Calculated properties

We ran r²SCAN on Y₂Ga₈Al (P4/mmm) and found that its lightness in the CIE L*a*b* color space is 89, its color coordinate a* is -1, its color parameter b* is 2 and its chroma in the CIE L*a*b* colour space is 2. We ran r²SCAN on SrMgPd2Ga2 (P-3m1) and found that its lightness in the CIE L*a*b* color space is 89, its color coordinate a* is -6, its color parameter b* is 27 and its chroma in the CIE L*a*b* colour space is 28. We ran r²SCAN on CsV₂TeO₈ (P3̄) and found that its lightness in the CIE L*a*b* color space is 33, its color coordinate a* is 6, its color parameter b* is -18 and its chroma in the CIE L*a*b* colour space is 19. When Ti₄InSiN₂ (P6̄m2) is calculated with r²SCAN, the lightness in the CIE L*a*b* color space is 78, the color coordinate a* is -2, the color parameter b* is 5 and the chroma in the CIE L*a*b* colour space is 5. When Y2RuPdGa4 (Amm2) is calculated with r²SCAN, the lightness in the CIE L*a*b* color space is 76, the color coordinate a* is 0.00, the color parameter b* is 3 and the chroma in the CIE L*a*b* colour space is 3. We ran r²SCAN on SmNiGe₃ (Cmmm) and found that its lightness in the CIE L*a*b* color space is 78, its color coordinate a* is 0.00, its color parameter b* is 4 and its chroma in the CIE L*a*b* colour space is 4. When ZrAuZn (P6̄m2) is calculated with r²SCAN, the lightness in the CIE L*a*b* color space is 82, the color coordinate a* is 1, the color parameter b* is 3 and the chroma in the CIE L*a*b* colour space is 3. We ran r²SCAN on V₃Zn (Cmmm) and found that its lightness in the CIE L*a*b* color space is 79, its color coordinate a* is 0.00, its color parameter b* is 3 and its chroma in the CIE L*a*b* colour space is 3. When CuAg₅Ga₄ (C2/m) is calculated with r²SCAN, the lightness in the CIE L*a*b* color space is 91, the color coordinate a* is 0.00, the color parameter b* is 1 and the chroma in the CIE L*a*b* colour space is 1. When NbFe4Pd (F-43m) is calculated with r²SCAN, the lightness in the CIE L*a*b* color space is 82, the color coordinate a* is -2, the color parameter b* is 6 and the chroma in the CIE L*a*b* colour space is 6. When SrIrPt (Imma) is calculated with r²SCAN, the lightness in the CIE L*a*b* color space is 84, the color coordinate a* is 3, the color parameter b* is 4 and the chroma in the CIE L*a*b* colour space is 5. When Y₂RhSn (P2₁/m) is calculated with r²SCAN, the lightness in the CIE L*a*b* color space is 76, the color coordinate a* is 3, the color parameter b* is 7 and the chroma in the CIE L*a*b* colour space is 8. When MgTiZnIn (Pmmm) is calculated with r²SCAN, the lightness in the CIE L*a*b* color space is 77, the color coordinate a* is -1, the color parameter b* is 7 and the chroma in the CIE L*a*b* colour space is 7. We ran r²SCAN on HfNbCAs (P6̄m2) and found that its lightness in the CIE L*a*b* color space is 75, its color coordinate a* is 4, its color parameter b* is 7 and its chroma in the CIE L*a*b* colour space is 8. We ran r²SCAN on DyCd₂ (P6/mmm) and found that its lightness in the CIE L*a*b* color space is 75, its color coordinate a* is 8, its color parameter b* is 6 and its chroma in the CIE L*a*b* colour space is 10. We ran r²SCAN on AgZn3Al2 (Pmc21) and found that its lightness in the CIE L*a*b* color space is 93, its color coordinate a* is 0.00, its color parameter b* is 0.00 and its chroma in the CIE L*a*b* colour space is 1. When Ca₂Rh₃AuSn₄ (P4̄m2) is calculated with r²SCAN, the lightness in the CIE L*a*b* color space is 78, the color coordinate a* is 1, the color parameter b* is 10 and the chroma in the CIE L*a*b* colour space is 10. We ran r²SCAN on La₂Au₃Zn₄Ge (P4̄m2) and found that its lightness in the CIE L*a*b* color space is 82, its color coordinate a* is 0.00, its color parameter b* is 4 and its chroma in the CIE L*a*b* colour space is 4. When Ba₄Pa₃VO₁₂ (Im3̄m) is calculated with r²SCAN, the lightness in the CIE L*a*b* color space is 43, the color coordinate a* is 9, the color parameter b* is 2 and the chroma in the CIE L*a*b* colour space is 9. When ErCd₂ (P6/mmm) is calculated with r²SCAN, the lightness in the CIE L*a*b* color space is 76, the color coordinate a* is 8, the color parameter b* is 8 and the chroma in the CIE L*a*b* colour space is 11. When YRh₄Ga₆ (P6̄m2) is calculated with r²SCAN, the lightness in the CIE L*a*b* color space is 80, the color coordinate a* is 2, the color parameter b* is 1 and the chroma in the CIE L*a*b* colour space is 2. When Sr₂Ni₃ZnGe₄ (P4̄m2) is calculated with r²SCAN, the lightness in the CIE L*a*b* color space is 74, the color coordinate a* is 5, the color parameter b* is 12 and the chroma in the CIE L*a*b* colour space is 13. We ran r²SCAN on PtAg (P-6m2) and found that its lightness in the CIE L*a*b* color space is 81, its color coordinate a* is 2, its color parameter b* is 7 and its chroma in the CIE L*a*b* colour space is 7. When YCu (Pm-3m) is calculated with r²SCAN, the lightness in the CIE L*a*b* color space is 68, the color coordinate a* is 5, the color parameter b* is 5 and the chroma in the CIE L*a*b* colour space is 7. We ran r²SCAN on Sc₄AsTe₃ (I4/mmm) and found that its lightness in the CIE L*a*b* color space is 58, its color coordinate a* is -4, its color parameter b* is -7 and its chroma in the CIE L*a*b* colour space is 8. We ran r²SCAN on MgHfPt₂ (Fm3̄m) and found that its lightness in the CIE L*a*b* color space is 77, its color coordinate a* is 15, its color parameter b* is 28 and its chroma in the CIE L*a*b* colour space is 32. When HfZr₅Ru₆ (Immm) is calculated with r²SCAN, the lightness in the CIE L*a*b* color space is 76, the color coordinate a* is 2, the color parameter b* is 2 and the chroma in the CIE L*a*b* colour space is 3. When Mg₃Ag₈ (C2/m) is calculated with r²SCAN, the lightness in the CIE L*a*b* color space is 94, the color coordinate a* is -1, the color parameter b* is 23 and the chroma in the CIE L*a*b* colour space is 23. We ran r²SCAN on cubic perovskite SrTaO₃ (Pm3̄m) and found that its lightness in the CIE L*a*b* color space is 62, its color coordinate a* is 14, its color parameter b* is 39 and its chroma in the CIE L*a*b* colour space is 42. We ran r²SCAN on MgCu₂Zn₆ (Immm) and found that its lightness in the CIE L*a*b* color space is 87, its color coordinate a* is -1, its color parameter b* is -2 and its chroma in the CIE L*a*b* colour space is 2. When Sr₃Zn₄Al₂ (C2/m) is calculated with r²SCAN, the lightness in the CIE L*a*b* color space is 84, the color coordinate a* is -4, the color parameter b* is 7 and the chroma in the CIE L*a*b* colour space is 8. We ran r²SCAN on Sr2CaPt7Si2 (R-3m) and found that its lightness in the CIE L*a*b* color space is 79, its color coordinate a* is 3, its color parameter b* is 4 and its chroma in the CIE L*a*b* colour space is 5.